DFT results

[DFT-r2SCAN] Zr2ZnGa2 [Fdd2]: density of states at the Fermi level = 0.61 per eV per atom
[LAK] Ge2Si5 [C2/m] (remark: doubtful: it includes the strain energy of another functional's geometry): formation enthalpy = 0.03 eV atom⁻¹
[DFT-r2SCAN] NiCu2Zn [P4/mmm]: net magnetic moment μ = 0.00 μB per atom
[DFT-r2SCAN] B2 TiCo, (100) facet, outermost layer half a layer of Co, subsurface Ti: surface energy σ = 2.85 J/m²
[DFT-HSE06] RbY2CuS4 [Cmcm]: electronic dielectric constant = 5.33, refractive index = 2.31, optical anisotropy Δn = 0.169, electronic zero-frequency reflectivity R(0) = 0.156, αel = 26.4 Å³ per formula unit
[r²SCAN with HSE06 band edges] CaZrGeO5 [P-1], interstitial H, in the growth that favours it most: formation energy for EF in the middle of the band gap = 0.11 eV
[r²SCAN+rVV10] NaTlAg2Te2 [P-3m1]: EFG Vzz (Na) = 0.20 ×10²¹ V/m², Na quadrupolar asymmetry parameter ηQ = 0.00, unsigned quadrupole coupling constant (QCC) of Na = 0.512 MHz, position of the highest-frequency peak in the sodium NQR spectrum = 0.256 MHz, EFG Vzz (Tl) = 0.88 ×10²¹ V/m², Tl quadrupolar asymmetry parameter ηQ = 0.00
[r²SCAN+rVV10] α-Pt2Si (112)/cubic K2O (110) stack, lattice match 3 (remark: this method failed a lab check: work of separation): work of separation = 1.37 J/m²
[DFT-HSE06] GeS2 [P3121]: calculated E_gap = 3.02 eV; vs measured: GeS2 (amorphous): optical gap = 3.07 eV
[r²SCAN+rVV10] C4H7BF2N2O2 [P21/c]: NN C–H separation = 1.08 Å, NN C–N separation = 1.29 Å, NN C–O separation = 1.30 Å, NN O–N separation = 1.36 Å, NN B–F separation = 1.37 Å
[r²SCAN+U+rVV10] MgMnSnCl6 [P-31c]: m* of holes parallel to the (001) plane = 1.3 m0, hole effective mass along c = 0.85 m0
[r²SCAN+rVV10] SnSe (tin(II) selenide) [P21/m]: E_above_hull = 16 meV per atom, E_coh = 3.55 eV atom⁻¹, calculated density = 6.13 g/cm^3, ΔHf (incl. SOC) = -0.452 eV atom⁻¹; vs measured: SnSe (Pnma): cohesive energy = 619 kJ/mol (heats of formation), formation enthalpy = -0.466 eV/atom (298 K); SnSe (orthorhombic distorted rock salt, Pnma): density = 6.18 g/cm³ (300 K)
[DFT-r2SCAN] TmRh3B2 [P6/mmm]: Tm 5d partial density of states at the Fermi level per eV per Tm atom = 0.30, Rh 4d partial density of states at the Fermi level per eV per Rh atom = 0.38, B 2p partial density of states at the Fermi level per eV per B atom = 0.20
[DFT-HSE06] CrNb3Se6 [P1]: calculated E_gap = 0.41 eV
[PBE0] InGaZnO4 (indium gallium zinc oxide) [P2/m], Sn–vacancy defect pair (Sn_In–Va_In), an ordered alloy: pairing energy for (Sn_In-Va_In)^1- formed from Sn_In^1+ + Va_In^2- (energy cost of separating the pair) = 1.00 eV, pairing energy for (Sn_In-Va_In)^2- formed from Sn_In^1+ + Va_In^3- (energy cost of separating the pair) = 1.22 eV
[r²SCAN+U and HSE06] In2V2O7 [Cm] (remark: signs depend on the cell's orientation): e11 = 1.01 C/m2, e12 = 0.21 C/m2, e13 = 0.72 C/m2, e15 = -0.52 C/m2, e24 = 0.11 C/m2, e26 = 0.05 C/m2